According to r²SCAN+rVV10, rhombohedral TlCu$_3$Te$_3$ [R$\bar{3}$] has an average Bader volume of Tl of 30.4 Å^3, an average Bader volume of Cu of 14.7 Å^3 and an average Bader volume of Te of 34.6 Å^3.